We ran r2SCAN+rVV10 on monoclinic C12H10HgSe2 (space group P2_1/c) and found that its conventional cell volume is 571.5 Å³ and its number of atoms in the cell is 50. When orthorhombic PtSi (space group Pnma) is calculated with DFT (LDA), the conventional cell volume (8 atoms) is 117.2 Å³. We ran r2SCAN+rVV10 on triclinic PbSiF6 (space group P-1) and found that its conventional cell volume (Z = 2) is 193.8 Å³ and its volume per atom is 12.11 Å³. When CsKLiInCl6 (space group P3m1) is calculated with TM, the conventional cell volume is 265.1 Å³ and the number of formula units Z is 1. When tetragonal Au2LiSb (space group P4/mmm) is calculated with PET-MAD-S 1.6 (machine-learned potential), the conventional cell volume is 75.58 Å³ and the number of atoms in the cell is 4. We ran r2SCAN+D3(BJ) on monoclinic C4H9N5 (space group C2/c) and found that its conventional cell volume (144 atoms) is 1215 Å³. When Cs2RbRhF6 (space group R-3) is calculated with PET-MAD-S 1.6 (machine-learned potential) (remark: doubtful), the conventional cell volume (hexagonal axes) is 591.5 Å³, the number of atoms in the cell is 30 and the volume per atom is 19.71 Å³. We ran DFT-r2SCAN on PbIn2Se2Te2 (space group I-4m2) and found that its conventional cell volume (Z = 2) is 437.6 Å³ and its volume per atom is 31.25 Å³. We ran DFT-PBEsol on NiAs-type MgO (space group P63/mmc) and found that its conventional cell volume is 37.89 Å³ and its number of atoms in the cell is 4. When H4PbNCl3 (space group R3) is calculated with PET-MAD-S 1.6 (machine-learned potential), the conventional cell volume (hexagonal axes, Z = 3) is 529.9 Å³. We ran GFN1-xTB (tight binding) on CuAu-ordered In0.5Ga0.5P and found that its conventional cell volume (4 atoms) is 96.25 Å³ and its volume per atom is 24.06 Å³. We ran DFT-r2SCAN on tetragonal HfRuAl2 (space group I-4m2) and found that its conventional cell volume (8 atoms) is 124.7 Å³. We ran DFT-r2SCAN on trigonal Pa2CH2 (space group P-3m1) and found that its conventional cell volume is 68.50 Å³ and its number of formula units Z is 1. We ran PET-MAD-S 1.6 (machine-learned potential) on orthorhombic SrMgHfZrO6 (space group Pmm2) and found that its conventional cell volume (Z = 1) is 141.9 Å³ and its volume per atom is 14.19 Å³. When CaCdPH (space group R-3m) is calculated with MACE-MPA-0+D3(BJ) (machine-learned potential), the conventional cell volume (hexagonal axes, Z = 6) is 440.7 Å³. When orthorhombic Nb2V2CoNi (space group Amm2) is calculated with DFT-r2SCAN, the conventional cell volume is 332.6 Å³ and the number of formula units Z is 4. We ran DFT-r2SCAN on tetragonal Mo3Ag2Si5 (space group P4/nmm) and found that its conventional cell volume is 286.6 Å³ and its number of atoms in the cell is 20. We ran MACE-MPA-0 (machine-learned potential) on monoclinic CsNaNb2O6 (space group Pm) and found that its conventional cell volume is 162.2 Å³ and its number of formula units Z is 1. We ran r2SCAN+rVV10 on Ti2VMoS8 (space group Pmm2) and found that its conventional cell volume is 222.5 Å³ and its number of atoms in the cell is 12. When monoclinic Cs5Sc12O8N8 (space group P2/m) is calculated with r2SCAN+rVV10, the conventional cell volume (Z = 1) is 730.0 Å³ and the volume per atom is 22.12 Å³. When monoclinic AcNbO4 (space group P2/c) is calculated with DFT-PBEsol, the conventional cell volume is 173.3 Å³ and the number of formula units Z is 2. When orthorhombic Ag3O2 (space group Immm) is calculated with DFT-PBEsol, the conventional cell volume is 137.3 Å³, the number of formula units Z is 2 and the volume per atom is 13.73 Å³. We ran DFT-PBEsol on trigonal NaHf2N3 (space group P-3m1) and found that its conventional cell volume (6 atoms) is 74.62 Å³. When trigonal Y3ZnAl2 (space group P-3m1) is calculated with MACE-MPA-0 (machine-learned potential), the conventional cell volume is 281.7 Å³ and the number of atoms in the cell is 12. We ran r2SCAN+rVV10 on trigonal Li6Mo2Te3Se4 (space group P312) and found that its conventional cell volume is 631.5 Å³ and its number of atoms in the cell is 30. We ran DFT-PBE on orthorhombic ordered WSi1.5Ge0.5 (space group Amm2) and found that its conventional cell volume (12 atoms) is 169.3 Å³. When SrNiPt (space group Imma) is calculated with DFT-r2SCAN, the conventional cell volume (12 atoms) is 219.5 Å³ and the volume per atom is 18.29 Å³. When monoclinic Cd3Zn2Se3STe (space group Cm) is calculated with SevenNet-l3i5 (machine-learned potential), the conventional cell volume is 550.9 Å³ and the number of formula units Z is 2. We ran DFT-PBEsol on orthorhombic Mg2Ni2Al (space group Immm) and found that its conventional cell volume is 150.6 Å³ and its number of atoms in the cell is 10. When orthorhombic LaInHgS3 (space group Cmcm) is calculated with PET-OMAD-S+D3(BJ) (machine-learned potential), the conventional cell volume is 606.5 Å³, the number of formula units Z is 4 and the volume per atom is 25.27 Å³. We ran SevenNet-0 (machine-learned potential) on KLaSn2O6 (space group I-42m) and found that its conventional cell volume is 274.7 Å³, its number of atoms in the cell is 20 and its volume per atom is 13.74 Å³. We ran PET-OMat-S (machine-learned potential) on tetragonal ZnCdSn2Sb4 (space group I-4) and found that its conventional cell volume is 552.7 Å³ and its number of formula units Z is 2.